Simulation summary

Mn3Rh12Ir (P4/mmm) by DFT-r2SCAN -> modulus of the Mn atomic spin moment with SO coupling 3.73 μ_B
Sr2MgReN4 (P2_1/m) by DFT-r2SCAN -> modulus of the Re atomic spin moment with SO coupling 0.22 μ_B
Sc2TiAuO (P4/mmm) by DFT-r2SCAN -> modulus of the Ti atomic spin moment with SO coupling 0.65 μ_B
MnH2I5 (P1) by r2SCAN+U+rVV10 -> modulus of the Mn atomic spin moment with SO coupling 4.47 μ_B
Ra4Mn3AmO12 (R-3m) by r2SCAN+U -> modulus of the Mn atomic spin moment with SO coupling 2.60 μ_B, modulus of the Am atomic spin moment with SO coupling 4.29 μ_B
TlUWO6 (Imma) by r2SCAN+U -> modulus of the U atomic spin moment with SO coupling 0.84 μ_B
RaLaEuZnO5 (Fmmm) by DFT-r2SCAN -> modulus of the Eu atomic spin moment with SO coupling 5.97 μ_B, total spin magnetization with SOC 5.97 μB per formula unit
Y3Sc2Sn3 (P6_3/mcm) by DFT-r2SCAN -> modulus of the Sc atomic spin moment with SO coupling 0.16 μ_B, total spin magnetization with SOC 0.81 μB per formula unit
Co3Ir (P6_3/mmc) by DFT-r2SCAN -> modulus of the Co atomic spin moment with SO coupling 2.02 μ_B, modulus of the Ir atomic spin moment with SO coupling 0.80 μ_B, total spin magnetization with SOC 6.45 μB per formula unit
CsBiMnSe3 (Cmcm) by r2SCAN+rVV10 -> modulus of the Mn atomic spin moment with SO coupling 4.21 μ_B
CaCe2PdPt2Pb3 (Amm2) by DFT-r2SCAN -> modulus of the Ce atomic spin moment with SO coupling 0.89 μ_B
TlCdCo2Cl8 (P-1) by r2SCAN+U+rVV10 -> modulus of the Co atomic spin moment with SO coupling 2.67 μ_B
KPuO2 (R-3m) by r2SCAN+U -> modulus of the Pu atomic spin moment with SO coupling 4.24 μ_B
BaCuCmTe3 (Cmcm) by r2SCAN+rVV10 -> size of the spin moment μS per curium atom with spin-orbit interaction included 6.64 μ_B
AgHgBr4 (C2/m) by r2SCAN+rVV10 -> modulus of the Ag atomic spin moment with SO coupling 0.26 μ_B
AgPu(SO4)2 (C2/m) by DFT-r2SCAN -> modulus of the Pu atomic spin moment with SO coupling 4.36 μ_B, total spin magnetization with SOC 4.87 μB per formula unit